First-principles data

Calculations on alpha-cristobalite GeO2 (P41212) with OFR2 yield a cell volume V of 167.5 Å³ and a number of formula units Z of 4.

Calculations on strontium tantalum oxide (Sr2TaO4) (I4/mmm) with r²SCAN yield a unit cell volume of 203.6 Å³ and a number of formula units Z of 2.

With r²SCAN, we obtain for molybdenum nickel silicide (MoNiSi) (Imma) a conventional cell volume (Z = 4) of 145.8 Å³.

With r2SCAN+rVV10, we obtain for UTe2Br2 (P-1) a unit cell volume (Z = 2) of 350.7 Å³.

Calculations on CaIrSn (P4/nmm) with PET-OMAD-S (machine-learned potential) yield a unit cell volume of 134.6 Å³ and a number of atoms in the cell of 6.

Calculations on AcSbO4 (I41/a) with r²SCAN yield a cell volume of 372.0 Å³ and a number of formula units Z of 4.

With BLYP, we obtain for Fe3S4 (C2/m) a cell volume V of 216.2 Å³ and a number of atoms in the cell of 14.

Calculations on SnCrSeO4 (P1) with r2SCAN+U+rVV10 yield a unit cell volume of 892.1 Å³ and a number of atoms in the cell of 63.

Calculations on barium manganese antimonide (BaMn2Sb2) (I4/mmm) with HSE12s (remark: not the ground state; doubtful: it relaxed to a cell whose proportions differ from the given one's by over 8%) yield a volume of the conventional unit cell of 301.9 Å³ and a number of formula units Z of 2.

Calculations on tungsten silicide (WSi2) (Fmmm) with vdW-DF3-opt1 yield a cell volume V (12 atoms) of 163.3 Å³.

Calculations on Ca2Au7Al3 (P-6m2) with r²SCAN yield a volume of the conventional unit cell of 239.2 Å³ and a number of formula units Z of 1.

With r²SCAN, we obtain for yttrium nickel phosphide (YNiP) (P63/mmc) a unit cell volume of 100.9 Å³ and a number of atoms in the cell of 6.

Calculations on cerium uranium neptunium sulfide (CeU3Np2S6) (C2/m) with r²SCAN yield a cell volume V of 536.6 Å³, a number of atoms in the cell of 24 and a volume per atom of 22.36 Å³.

With HSEsol, we obtain for iron nickel boride (FeNi7B4) (Cmm2) (remark: doubtful) a unit cell volume of 203.1 Å³ and a number of atoms in the cell of 24.

With PBE, we obtain for intermetallic SnPb (Fm-3m) a cell volume V (Z = 4) of 254.3 Å³.

Calculations on ScCa2SbO6 (P21/c) with r²SCAN yield a conventional cell volume (20 atoms) of 243.4 Å³ and a volume per atom of 12.17 Å³.

Calculations on CdAgPS4 (I-4) with r²SCAN yield a unit cell volume of 342.0 Å³ and a number of atoms in the cell of 14.

Calculations on Rh with revPBE yield a unit-cell volume (4 atoms) of 56.94 Å³.

Calculations on CuBi3O6 (P2/m) with MACE-MPA-0 (machine-learned potential) yield a volume of the unit cell of 151.8 Å³ and a number of formula units Z of 1.

With rev-vdW-DF2, we obtain for zinc tin oxide (ZnSnO2) (P4/nmm) a unit cell volume of 136.7 Å³, a number of atoms in the cell of 8 and a volume per atom of 17.09 Å³.

Calculations on K4Na2AsSb (P-6m2) with r2SCAN0 yield a volume of the conventional unit cell (8 atoms) of 277.2 Å³.

Calculations on In3MgSiAs4P (C222) with r²SCAN yield a unit cell volume of 1029 Å³, a number of formula units Z of 4 and a volume per atom of 25.73 Å³.

Calculations on Cs2PdH2 (I4/mmm) with TM yield a cell volume (Z = 2) of 254.1 Å³ and a volume per atom of 25.41 Å³.

Calculations on barium magnesium fluoride (BaMgF4) (Cmc21) with HSE06 yield a cell volume V (Z = 4) of 354.7 Å³.

Calculations on Rb2(OH)I (P4mm) with r2SCAN+rVV10 yield a volume of the unit cell of 152.9 Å³, a number of formula units Z of 1 and a volume per atom of 30.58 Å³.

With PET-OMAD-S (machine-learned potential), we obtain for scandium indium nitride (ScInN2) (Cm) a unit cell volume of 285.1 Å³ and a number of formula units Z of 6.

With PET-OMAD-S (machine-learned potential), we obtain for intermetallic Ru5CuAl6 (Cmmm) a unit-cell volume (24 atoms) of 314.9 Å³.

With MACE-MPA-0 (machine-learned potential), we obtain for intermetallic MnFePtNi (P4mm) a volume of the unit cell (Z = 1) of 53.35 Å³.

With r2SCAN+rVV10, we obtain for In4HgAs4Se (R3m) a cell volume (hexagonal axes, Z = 3) of 850.5 Å³.

With r²SCAN, we obtain for SnCaSr2Te2Se2 (P2/m) a volume of the conventional unit cell of 258.5 Å³, a number of atoms in the cell of 8 and a volume per atom of 32.31 Å³.

Calculations on LiPbSeF (P4/nmm) with PBEsol yield a unit-cell volume of 149.3 Å³ and a number of formula units Z of 2.

With r2SCAN+rVV10, we obtain for SnGeBi2S5 (R3m) a volume of the conventional unit cell (hexagonal axes, Z = 3) of 681.6 Å³.